| formula | space group | system | functional | theoretical Kane energy at the minimum direct band gap [eV] |
|---|---|---|---|---|
| Ba4Mg2B3C9O15N9 | R3, No. 146 | gap: HSE06, wavelength: 589, thickness: 500 | r²SCAN | 0.06 |
| BaCoO2 | P3121 | gap: HSE06, wavelength: 589, thickness: 500 | r²SCAN+U | 0.00 |